First-principles data

Formula	Space group	Method	Result
Rb15Ga(BF4)Br15	R3m	r2SCAN+rVV10	elastic shear modulus 7 GPa; Young's modulus (Y) 19 GPa
La8CuAl2	C2/m, No. 12	r²SCAN	elastic shear modulus 14.9 GPa; Young's modulus (Y) 39.3 GPa; lateral contraction ratio ν 0.32; theoretical density 6.03 g/cm3; B 34.8 GPa; A^U 1.4
Ca2Pd7Al12	P-6, No. 174	r²SCAN	elastic shear modulus 35.9 GPa; Young's modulus (Y) 97.2 GPa; lateral contraction ratio ν 0.35; theoretical density 5.40 g/cm3; B 111 GPa; A^U 0.66
SrPt(PO4)2	C2/m, No. 12	r²SCAN	elastic shear modulus 44.3 GPa; Young's modulus (Y) 112 GPa; lateral contraction ratio ν 0.27; theoretical density 5.14 g/cm3; B 70.6 GPa; A^U 1.3
LuAlO3 perovskite	-	r2SCAN+rVV10	elastic shear modulus 131 GPa; Young's modulus (Y) 329 GPa
MgFe4(PO4)4	P-1	r2SCAN+U	elastic shear modulus 21.3 GPa; Young's modulus (Y) 55.3 GPa; lateral contraction ratio ν 0.30; theoretical density 3.08 g/cm3; B 33.9 GPa; A^U 2.7
Sr3Ni4Cu2P6	Immm, No. 71	r²SCAN	elastic shear modulus 48.3 GPa; Young's modulus (Y) 122 GPa; lateral contraction ratio ν 0.26; theoretical density 5.41 g/cm3; B 82.2 GPa; A^U 0.83
MgMn4O8	P-1, No. 2	r2SCAN+U	elastic shear modulus 62.3 GPa; Young's modulus (Y) 157 GPa; lateral contraction ratio ν 0.26; theoretical density 4.28 g/cm3; B 94.7 GPa; A^U 1.6